First-principles data

Task: estimate the r²SCAN result for YPtGa (space group No. 189).
Answer: volume of the unit cell (Z = 3) 176.0 Å³

Task: estimate the HSE06 result for TlCdF3 (space group Pm-3m).
Answer: volume of the unit cell 88.00 Å³ and number of atoms in the cell 5

Task: estimate the r²SCAN result for Ce3PbB (space group No. 221).
Answer: volume of the unit cell 138.1 Å³, number of formula units Z 1 and volume per atom 27.62 Å³

Task: estimate the PBEsol result for HfZrCS (space group No. 186).
Answer: volume of the unit cell 118.0 Å³ and number of atoms in the cell 8